{"formula": "MgPtPdSi", "sg": "F-43m", "xc": "SCAN+rVV10", "unit-cell volume [Å³]": 223.3, "number of formula units Z": 4}
{"formula": "Zr8CuNiGa2", "sg": "P422", "xc": "HSE06 hybrid DFT", "unit-cell volume (Z = 1) [Å³]": 235.2}